According to r²SCAN, CsCd₂As₂H in I4mm has a total magnetic moment per formula unit of 0.00 μB.

According to PBE, beryllium carbonate in Pma2 has a total magnetic moment per formula unit of 0.00 μB.

According to r²SCAN+rVV10, NbVO₂F₄ in P1 has a total magnetic moment per formula unit of 0.00 μB.

At the r²SCAN level, Gd₂MgO₂Se₂ in R3̄m shows a total magnetic moment per formula unit of 0.00 μB.

At the HSEsol level, CsCuZnTiS4 in P2 shows a total magnetic moment per formula unit of 0.00 μB.

According to r²SCAN, Ba₂Fe₃O₇ in P4̄2₁m has a total magnetic moment per formula unit of 4.00 μB.

At the r²SCANh level, copper(II) metavanadate in P1̄ (remark: the magnetic order is undecided) shows a total magnetic moment per formula unit of 1.00 μB.

According to r²SCAN, Li₄AgTiSi₂O₉ in P4mm has a total magnetic moment per formula unit of 0.00 μB.

According to r²SCAN+U, Na2MoO4 in Fd-3m has a total magnetic moment per formula unit of 0.00 μB.

At the r²SCAN level, RhZr7Ge8O32 in I-4 (remark: the magnetic order is undecided) shows a total magnetic moment per formula unit of 3.00 μB.

At the HSEsol level, chalcopyrite ZnSiSb₂ shows a total magnetic moment per formula unit of 0.00 μB.

At the r²SCAN+rVV10 level, Sr₂CoN in P4/mmm shows a total magnetic moment per formula unit of 0.00 μB.

At the r²SCAN+U level, MnPaF6 in Fm-3m shows a total magnetic moment per formula unit of 6.0 μB.

At the r²SCAN level, Cd₁₆Be₇MoO₂₄ in Pm (remark: the magnetic order is undecided) shows a total magnetic moment per formula unit of 2.01 μB.

According to r²SCAN+D4, ThBr2Cl2 in C2/m has a total magnetic moment per formula unit of 0.00 μB.

According to r²SCAN, Hf3GeO8 in P2/c has a total magnetic moment per formula unit of 0.00 μB.

According to r²SCAN, Zn₃GaN₃ in P6₃/mmc has a total magnetic moment per formula unit of 0.00 μB.

At the HSE06 level, inverse spinel dicadmium stannate in Imma shows a total magnetic moment per formula unit of 0.00 μB.

At the r²SCAN+rVV10 level, TlAcTe₂ in I4₁/amd shows a total magnetic moment per formula unit of 0.00 μB.

At the r²SCAN+rVV10 level, CsNaTiS₃ in Cmcm shows a total magnetic moment per formula unit of 0.00 μB.

According to r²SCAN, ScN in P63/mmc has a total magnetic moment per formula unit of 0.00 μB.

At the r²SCAN+rVV10 level, CaSn4Te5 in I4/mmm shows a total magnetic moment per formula unit of 0.00 μB.

According to r²SCAN+U, Ba₂MnO₄ in Pnma has a total magnetic moment per formula unit of 0.00 μB.

At the r²SCAN+rVV10 level, Hg₄Ga₂Te₆IBr in P1 shows a total magnetic moment per formula unit of 0.00 μB.

According to r²SCAN, Ca₃Cu₂Al₇ in R3̄m has a total magnetic moment per formula unit of 0.00 μB.

At the r²SCAN+U+rVV10 level, Cs₂TlVI₆ in C2/m shows a total magnetic moment per formula unit of 0.00 μB.

According to WC, Mn4FePtNi4 in P4/m (remark: another spin order may be lower) has a total magnetic moment per formula unit of 20.78 μB.

According to r²SCAN, Y2Ag7O2Br7Cl2 in I4/mmm has a total magnetic moment per formula unit of 0.00 μB.

According to HSEsol, Rb₂CuInBr₆ in I4/m has a total magnetic moment per formula unit of 0.00 μB.

According to r²SCAN, Ba₂GdCu₅S₆ in C2/m has a total magnetic moment per formula unit of 0.00 μB.

At the r²SCAN level, AuReN₂ in P6₃/mmc shows a total magnetic moment per formula unit of 0.00 μB.

According to PBE+U, Tl2V4O9 in C2/m (remark: another spin order may be lower) has a total magnetic moment per formula unit of 4.00 μB.